| Crystal | Symmetry | Theory | Result |
|---|---|---|---|
| PtTiGeSi | Pmn2₁ | DFT-r2SCAN | conventional cell volume (Z = 2) 128.2 Å³ |
| FeCo₃ | P-6m2 | MEAM (force field) | unit-cell volume 44.94 Å³; number of formula units Z 1; volume per atom 11.23 Å³ |